Computed values

PuClF2 (Cmcm) by r2SCAN meta-GGA -> E above hull 5 meV atom⁻¹, cohesive energy 5.19 eV/atom, crystal density 7.43 g/cm^3, ΔH_f (incl. SOC) -3.580 eV/atom
Pd2ZrSi (Cmcm) by r2SCAN meta-GGA -> occupation n_4d per Pd atom 9.2, Pd 4d-band center vs. E_F (occupied states) -3.99 eV, occupation n_4d per Zr atom 2.9, Zr 4d-band center vs. E_F (occupied states) -2.57 eV, occupation n_3p per Si atom 3.0, Si 3p-band center vs. E_F (occupied states) -4.00 eV
Cu2Te2O5Br2 (P-4), for T = 600 K by r2SCAN meta-GGA -> ω at 50% κ_ph accumulation (100 nm grains) 29 cm⁻¹, ω at 90% κ_ph accumulation (100 nm grains) 238 cm⁻¹
CuUO4 (copper uranate) (P2_1/c) by r2SCAN meta-GGA -> nearest-neighbour U–O distance 1.90 Å, nearest-neighbour Cu–O distance 1.93 Å
PbAm2Si2S8 (Cc) by r2SCAN meta-GGA -> magnetic moment per atom 0.92 μB per atom
Ti2Sn (I4/mmm) by r2SCAN meta-GGA -> ρλ figure of merit along the worst transport axis 24.5 ×10⁻¹⁶ Ω m²
Mn2GaCr3S8 (R-3m) by r2SCAN meta-GGA -> specific heat capacity at constant volume c_V (T = 298 K) 0.523 J/(g K)
AgTi4(PO4)6 (001) surface (P-1), terminated by Ti (out of TiO2), with 2 O (out of TiO2) and O beneath by r2SCAN meta-GGA -> E_surf 0.76 J/m2
ZnInAlS4 (I-4), for T = 600 K by r2SCAN meta-GGA -> single-grain lattice thermal conductivity κ_l (a axis, 100 nm grain) 2.4 W/(m·K), lattice contribution to the thermal conductivity along b within one grain of size 100 nm 2.4 W/(m·K), single-grain lattice thermal conductivity κ_l (c axis, 100 nm grain) 2.8 W/(m·K)
orthorhombic ruthenium ditelluride by r2SCAN meta-GGA -> CBM shift per unit temperature at room temperature excluding lattice expansion -0.10 meV/K, zero-point renormalization of the conduction band minimum at fixed lattice parameters -18 meV, CBM renormalization at room temperature without thermal expansion -39 meV
ordered YP0.75Sb0.25 (Cmmm) by r2SCAN meta-GGA -> ΔH_f -1.72 eV/atom
Cs2AuSb (Cmcm) by DFT (PBEsol) -> m_h* (harmonic average over directions) 1.049 m0, Hill-averaged shear modulus G_H 4.87 GPa, VRH-averaged elastic modulus E 13.12 GPa, ν_H 0.347, longitudinal sound speed in the polycrystalline material 1.856 km/s, aggregate shear-wave velocity V_S 0.899 km/s